First-principles data

Antisite N on the O site (N_O) in Hf18.18N18.18O45.45Si18.18 glass (mean over sites) was studied in HSE (remark: this method missed its lab check in oxides; a learned potential made the glass; only 2 of 6 sites gave a value), where its E_vert(-1→0) referenced to the valence band maximum equals 0.43 eV and its E_CBM − ε_vert(-1→0) equals 3.86 eV.
Within HSE, CrRuAs2 (Pmc2_1) is found to have a theoretical energy gap of 0.00 eV.
HfCrAgS4 (P2/m) was studied in r²SCAN, where its Hf-site Vzz equals -3.35 ×10²¹ V/m², its EFG asymmetry parameter η at the Hf site equals 0.23, its absolute value of the nuclear quadrupole coupling constant of hafnium equals 273 MHz and its highest Hf NQR frequency equals 58.2 MHz.
CsCaAlF6 (Imma) was studied in r²SCAN, where its theoretical lowest direct bandgap equals 7.99 eV.
Ca on Ga's site in CaGa2Se4 (Fddd) (site 32h at 0.08 0.3 0.25) was studied in r2SCAN with HSE06 band edges (remark: further charges may be stable), where its emission FWHM at room temperature for electron capture in charge state 0 equals 0.41 eV.
A self-trapped hole in Ga2SbSe4 (P4/nnc) was studied in r2SCAN+rVV10, where its EST equals 0.19 eV, its energy level above the valence band maximum equals 0.57 eV and its energy cost of the lattice distortion equals 0.38 eV.
Within r2SCAN+rVV10, P63mc ZnO(11-20) on R-3m CdCN2(11-20) is found to have a work of separation of 0.857 J/m2, a shortest interfacial contact distance of 2.04 Å and an interface dipole (ID) of 1.52 eV.
Within r2SCAN+rVV10, InKBr3 (P-3) is found to have a shear modulus μ of 7.7 GPa, a Young's modulus of 20.0 GPa, a Poisson's ratio (μ) of 0.30, a crystal density of 3.92 g cm⁻³, a bulk modulus (K) of 17.0 GPa and a universal anisotropic index of 0.79.
double perovskite IrLuBa2O6 was studied in r²SCAN, where its shear modulus μ equals 85 GPa and its Young's modulus equals 217 GPa.
Within r²SCAN, TaSbO5 (Cc) is found to have a V/N of 11.8 Å3/atom.
Within HSE, the Ag vacancy (V_Ag) in tetragonal InAgSe2 is found to have a transition level ε(0/-1) measured from the VBM of 0.05 eV and a transition level ε(0/-1) measured down from the CBM of 0.88 eV.
Al6CoGe2 (P-62m) was studied in r²SCAN, where its bare conduction-electron plasma energy Ep equals 4.95 eV, its minimum unscreened plasma energy over polarizations equals 3.79 eV, its energy of the lowest plasmon mode equals 17.18 eV, its solar-weighted absorptance of an optically thick sample equals 37 %, its visible transmittance T_vis at a film thickness of 10 nm equals 9 % and its hyperbolic bandwidth equals 0.00 eV.
Within HSE06+D3(BJ), CN2OS2 (P2_12_12_1) (at 1 GPa) is found to have a frequency of the lowest Γ-point optical mode (negative values denote imaginary frequencies) of 50.81 cm^-1.
Within r2SCAN+U, LiNbO3-type FeScO3 (R3c) is found to have a mean Fe on-site force constant of 241 N/m, a mean Sc on-site force constant of 243 N/m and a mean O on-site force constant of 191 N/m.
Within r2SCAN with HSE06 band edges, C on the O site (C_O) in NbCuO3 (P2_1/c) (site 4e at 0.05 0.06 0.81, in the growth that favours it most) is found to have a defect formation energy at mid-gap of 5.59 eV.
Within r2SCAN+rVV10, C5H5AuClNO (P-1) is found to have a ΔEf of -0.16 eV/atom.
TlCs4I4Cl (I4) (+1.6% uniaxial strain along [100], other dimensions held) was studied in HSE, where its frequency of the lowest Γ-point optical mode (negative values denote imaginary frequencies) equals 25.88 cm^-1.
Ti2HfN2 (Immm) was studied in HSE, where its ΔEf equals -1.62 eV/atom.
Within r2SCAN+rVV10, Pd on the Ge site (Pd_Ge) in orthorhombic CuGeO3 (12.5% Pd) (remark: not the ground state; doubtful) is found to have a net spin magnetisation per cell of 4 μB and a highest spin magnetic moment among all atomic sites of 1.192 μB.
InYO3(001) surface (Pnma) (terminated by O over 2 O and Y, from the bulk band edges) was studied in HSE, where its conduction band minimum below the vacuum level equals 2.07 eV.
C4H4IN3 (Cmce) was studied in r2SCAN+rVV10, where its mh* (∥ b) equals 3.6 m0, its effective hole mass along the crystallographic c axis equals 26 m0 and its effective hole mass parallel to a equals 35 m0.
Within r²SCAN, Co3Fe2 (R-3m) is found to have a ρλ figure of merit along the worst transport axis of 8.30 ×10⁻¹⁶ Ω m² and a transport spin polarization of 64 %.
Within r2SCAN+rVV10 shifted to the HSE06 gap, C8H12S2 (Cmce) is found to have a direct-transition absorption onset at α = 1 × 10⁴ cm⁻¹ of 4.86 eV, a theoretical energy difference ΔE (absorption onset minus band gap) of 0.58 eV, a direct-transition absorption onset at α = 10 × 10⁴ cm⁻¹ of 5.07 eV, an absorption coefficient at 589 nm from direct transitions of 0.00 per μm and an ideal solar cell efficiency for a 0.5 μm thick absorber with direct absorption only of 0.0 %.
SnIrMg (F-43m) was studied in r²SCAN, where its ⟨V_Bader⟩(Mg) equals 6.1 Å3, its ⟨V_Bader⟩(Ir) equals 31.5 Å3 and its ⟨V_Bader⟩(Sn) equals 23.0 Å3.